FeNi3Ge4 [Pm] by r2SCAN → unit-cell volume (Z = 1) 106.9 Å³
Ge4S7Se [P3m1] by PBE+D3(BJ) → unit cell volume 236.5 Å³, number of formula units Z 1, volume per atom 19.71 Å³
GeSb2S2Te2 [I-4m2] by PBE → unit cell volume 380.5 Å³, number of atoms in the cell 14
LiAg2VS4 [I-42m] by r2SCAN → volume of the unit cell 347.4 Å³, number of atoms in the cell 16
RbCu3O2 [P-3m1] by r2SCAN → unit cell volume (Z = 1) 116.7 Å³, volume per atom 19.45 Å³
Mg3Pt6Ga2Bi [I4/mmm] by r2SCAN → unit cell volume 803.5 Å³, number of atoms in the cell 48, volume per atom 16.74 Å³
TaWRe2P4 [Amm2] by PET-OMat-S (machine-learned potential) → unit cell volume (Z = 2) 235.3 Å³
SrGeTeO6 [P312] by r2SCAN → unit cell volume 121.5 Å³, number of formula units Z 1, volume per atom 13.50 Å³
CaMnIrO4 [P2/m] by PBEsol → volume of the unit cell 84.50 Å³, number of formula units Z 1
Sn2CGe [Cm] by r2SCAN → unit cell volume 523.6 Å³, number of atoms in the cell 24
BaS3 [Cmcm] by r2SCAN → cell volume V (Z = 4) 487.3 Å³
BaCa2Zn11 [Immm] by r2SCAN → unit-cell volume 529.7 Å³, number of formula units Z 2
Sr8AsP5 [I-4] by r2SCAN+rVV10 → volume of the conventional unit cell 791.0 Å³, number of formula units Z 2, volume per atom 28.25 Å³
Zr2Cd [I4/mmm] by r2SCAN → unit cell volume 133.5 Å³, number of atoms in the cell 6
wurtz-stannite AgCd2GaS4 by PBEsol → cell volume 365.0 Å³, number of formula units Z 2
ZnCdHg2SeTe3 [Pmm2] by PBEsol → cell volume 248.4 Å³, number of formula units Z 1